r²SCAN predicts that Tm6Zn23 (Fm-3m) has an energy above hull of 13 meV/atom, a states at Fermi level of 0.29 per eV per atom, an unenhanced Sommerfeld coefficient of 19.7 mJ/(mol K²) and a density of 8.69 g/cm³.
r²SCAN gives Ba2Ag4Zn3Al (P-4m2) an energy above hull of 71 meV/atom, a cohesive energy of 2.55 eV/atom, a states at Fermi level of 0.46 per eV per atom, an unenhanced Sommerfeld coefficient of 10.9 mJ/(mol K²) and a density of 6.61 g/cm³.
r²SCAN gives BaMg2RuGa (P4/mmm) an energy above hull of 53 meV/atom, a cohesive energy of 3.15 eV/atom, a states at Fermi level of 0.42 per eV per atom, an unenhanced Sommerfeld coefficient of 4.95 mJ/(mol K²) and a density of 4.68 g/cm³.
r²SCAN predicts that PuCoGeH2 (Cmcm) has an energy above hull of 13 meV/atom, a cohesive energy of 3.76 eV/atom, a states at Fermi level of 0.40 per eV per atom, an unenhanced Sommerfeld coefficient of 4.75 mJ/(mol K²), a density of 10.77 g/cm³ and a formation energy with spin-orbit coupling of -0.463 eV/atom.
r²SCAN gives Pd2PtCu9 (P4/mmm) an energy above hull of 2 meV/atom, a cohesive energy of 4.20 eV/atom, a states at Fermi level of 0.38 per eV per atom, an unenhanced Sommerfeld coefficient of 10.8 mJ/(mol K²), a density of 10.91 g/cm³ and a formation energy with spin-orbit coupling of -0.115 eV/atom.
r²SCAN+rVV10 predicts that LaBi2Cu2O4Se2 (I4/mmm) has an energy above hull of 0.0 meV/atom, a cohesive energy of 4.66 eV/atom, a states at Fermi level of 0.21 per eV per atom, an unenhanced Sommerfeld coefficient of 5.5 mJ/(mol K²), a density of 7.86 g/cm³ and a formation energy with spin-orbit coupling of -1.456 eV/atom.
PBEsol+DMFT predicts that Sc4TiN4 (I4/m) has an electronic heat capacity coefficient γ of 8.055 mJ/(mol K²).
r²SCAN+rVV10 predicts that Rb2AgSb (Cmcm) has a vibrational entropy (50 K) of 53.6 J/(mol K), a vibrational entropy (100 K) of 108.8 J/(mol K), a vibrational entropy (200 K) of 173.6 J/(mol K), a vibrational entropy (298 K) of 212.4 J/(mol K), a vibrational entropy (600 K) of 281.6 J/(mol K) and a vibrational entropy (1000 K) of 332.4 J/(mol K).
PBEsol+DMFT gives W3VN4 (Fmm2) an electronic heat capacity coefficient γ of 11.544 mJ/(mol K²).
r²SCAN gives Mn2As (Pnma) an energy above hull of 30 meV/atom, a cohesive energy of 3.44 eV/atom, a states at Fermi level of 0.31 per eV per atom, an unenhanced Sommerfeld coefficient of 2.16 mJ/(mol K²) and a density of 6.67 g/cm³.
PBEsol+DMFT predicts that V2Si (I4/mcm) has an electronic heat capacity coefficient γ of 10.113 mJ/(mol K²).
r²SCAN predicts that PaNiBN (P4/nmm) has an energy above hull of 1 meV/atom, a cohesive energy of 6.62 eV/atom, a states at Fermi level of 0.32 per eV per atom, an unenhanced Sommerfeld coefficient of 2.96 mJ/(mol K²), a density of 11.22 g/cm³ and a formation energy with spin-orbit coupling of -1.129 eV/atom.
PET-OMat, harmonic, on a structure that the potential relaxed and DFT didn't gives Cr2IrSe5 (P21/m) a ratio of the lowest phonon gap's upper edge to its lower (1 if there is no gap) by a learned potential of 1, a zero-point energy by a learned potential of 30.7 meV per atom and a vibrational entropy at 298 K by a learned potential of 267.2 J/(mol K).
r²SCAN gives Ba2AlTaO6 (R-3m) a vibrational entropy (50 K) of 18 J/(mol K), a vibrational entropy (100 K) of 61 J/(mol K), a vibrational entropy (200 K) of 146 J/(mol K), a vibrational entropy (298 K) of 217 J/(mol K), a vibrational entropy (600 K) of 368 J/(mol K) and a vibrational entropy (1000 K) of 490 J/(mol K).
r²SCAN gives MgZnS2 (P-4m2) an isochoric heat capacity (50 K) of 20.0 J/(mol K), an isochoric heat capacity (100 K) of 46.8 J/(mol K), an isochoric heat capacity (200 K) of 77.6 J/(mol K), an isochoric heat capacity (298 K) of 88.4 J/(mol K), an isochoric heat capacity (600 K) of 96.8 J/(mol K) and an isochoric heat capacity (1000 K) of 98.8 J/(mol K).
r²SCAN gives Rb2ThSi3O9 (P63/m) an isochoric heat capacity (50 K) of 80 J/(mol K), an isochoric heat capacity (100 K) of 140 J/(mol K), an isochoric heat capacity (200 K) of 216 J/(mol K), an isochoric heat capacity (298 K) of 264 J/(mol K), an isochoric heat capacity (600 K) of 332 J/(mol K) and an isochoric heat capacity (1000 K) of 357 J/(mol K).
r²SCAN+rVV10 predicts that non-crystalline S0.58Sb0.24Ge0.18 (remark: a learned potential made the glass) has a vibrational entropy at 300 K of 4.20 k_B per atom and a zero-point energy of 35.6 meV/atom.
PBEsol+DMFT gives Pt3Rh (Pm-3m) (at 4 GPa) an electronic heat capacity coefficient γ of 20.056 mJ/(mol K²).
r²SCAN predicts that Ti8CoSb2 (C2/m) has an energy above hull of 95 meV/atom, a cohesive energy of 4.60 eV/atom, a states at Fermi level of 0.64 per eV per atom, an unenhanced Sommerfeld coefficient of 16.5 mJ/(mol K²), a density of 6.09 g/cm³ and a formation energy with spin-orbit coupling of -0.300 eV/atom.
r²SCAN, harmonic predicts that LaCd3As3 (Cmcm) has a ratio of the lowest phonon gap's upper edge to its lower (1 if there is no gap) by r2SCAN of 1, a zero-point energy by r2SCAN of 21.9 meV per atom and a vibrational entropy at 298 K by r2SCAN of 305.2 J/(mol K).
PBEsol+DMFT gives the (001) surface plane of Ta2Mn (I4/mmm) (4.8 Å thick layer) an electronic heat capacity coefficient γ of 28.773 mJ/(mol K²).
r²SCAN predicts that Ba3Ir4Ge4 (I-43m) has an energy above hull of 80 meV/atom, a cohesive energy of 5.16 eV/atom, a states at Fermi level of 0.57 per eV per atom, an unenhanced Sommerfeld coefficient of 14.7 mJ/(mol K²), a density of 10.05 g/cm³ and a formation energy with spin-orbit coupling of -0.596 eV/atom.
a learned potential, harmonic, on a structure that the potential relaxed and DFT didn't predicts that Ta7B4C4 (Immm) has a ratio of the lowest phonon gap's upper edge to its lower (1 if there is no gap) by a learned potential of 1.89, a zero-point energy by a learned potential of 74.9 meV per atom and a vibrational entropy at 298 K by a learned potential of 280 J/(mol K).
r²SCAN gives CrCoZn2 (P4mm) an energy above hull of 146 meV/atom, a cohesive energy of 2.73 eV/atom, a states at Fermi level of 0.43 per eV per atom, an unenhanced Sommerfeld coefficient of 4.04 mJ/(mol K²) and a density of 7.82 g/cm³.
PBEsol+DMFT gives CrRh4 (I4/m) (-3% biaxial strain in the (001) plane) an electronic heat capacity coefficient γ of 34.140 mJ/(mol K²).
r²SCAN predicts that Cu2PdAsSe4 (I-4) has an energy above hull of 123 meV/atom, a cohesive energy of 3.24 eV/atom, a states at Fermi level of 0.59 per eV per atom, an unenhanced Sommerfeld coefficient of 11.12 mJ/(mol K²) and a density of 5.87 g/cm³.
PBEsol+DMFT gives La2Rh2B2CN (P4mm) (1 + 1 superlattice) an electronic heat capacity coefficient γ of 4.760 mJ/(mol K²).
GGA-PBEsol gives RbO3Br (R3m) a lowest optical phonon at the zone centre (negative if imaginary) of 74.79 cm⁻¹, a mean linear thermal expansion coefficient at 300 K of 52.55 10⁻⁶/K, a thermal expansion coefficient across the c axis at 300 K of 57.36 10⁻⁶/K, a thermal expansion coefficient along the c axis at 300 K of 42.94 10⁻⁶/K, a mean Grüneisen parameter at 300 K of 1.576 and a heat capacity at constant pressure at 300 K of 109.50 J/(mol K).
r²SCAN gives Cu2PaF8 (I-42m) an energy above hull of 34 meV/atom, a cohesive energy of 4.84 eV/atom, a states at Fermi level of 0.99 per eV per atom, an unenhanced Sommerfeld coefficient of 25.6 mJ/(mol K²), a density of 6.01 g/cm³ and a formation energy with spin-orbit coupling of -2.923 eV/atom.
r²SCAN gives Ba5In2Al3Sn (P-6m2) an energy above hull of 0.0 meV/atom, a cohesive energy of 3.17 eV/atom, a states at Fermi level of 0.36 per eV per atom, an unenhanced Sommerfeld coefficient of 9.3 mJ/(mol K²), a density of 4.97 g/cm³ and a formation energy with spin-orbit coupling of -0.537 eV/atom.
r²SCAN predicts that Ca3Ni2Pd6Pt (R-3m) has an energy above hull of 68 meV/atom, a cohesive energy of 4.34 eV/atom, a states at Fermi level of 0.52 per eV per atom, an unenhanced Sommerfeld coefficient of 14.6 mJ/(mol K²), a density of 8.44 g/cm³ and a formation energy with spin-orbit coupling of -0.515 eV/atom.
r²SCAN predicts that Mg5Rh4In (P4/mmm) has an energy above hull of 68 meV/atom, a cohesive energy of 3.70 eV/atom, a states at Fermi level of 0.41 per eV per atom, an unenhanced Sommerfeld coefficient of 9.6 mJ/(mol K²) and a density of 6.68 g/cm³.